First-principles data

We ran r2SCAN+DMFT at 600 K with a fixed double counting on Hf4Mn5NiSi2 (Amm2, No. 38) (double counting: fixed, bands: r2scan, kelvin: 600) and found that its magnetic-ion character at the poorer band edge in DMFT, set to 0 if gapless or if a wide band determines the gap is 0.00 % and its electronic heat capacity coefficient by DMFT is 50 mJ/(mol K²).
We ran r²SCAN on LiCaGa4 (P-6m2, No. 187) and found that its E_hull is 2 meV per atom, its cohesive energy is 2.96 eV atom⁻¹, its DOS at E_F is 0.37 per eV per atom, its γ_band is 5.22 mJ/(mol K²) and its ρ_calc is 4.74 g/cc.
We ran r²SCAN on Co2NiCu (R3m, No. 160) and found that its E_hull is 71 meV per atom, its cohesive energy is 4.45 eV atom⁻¹, its DOS at E_F is 0.76 per eV per atom, its γ_band is 7.16 mJ/(mol K²) and its ρ_calc is 9.20 g/cc.
When Bi2NiSiS6 (P2_1/c, No. 14) is calculated with PET-MAD, harmonic, at constant volume, on a structure that the potential relaxed and DFT didn't, the lattice specific heat C_v at 298 K (harmonic phonons, ML potential) is 222 J/(mol K).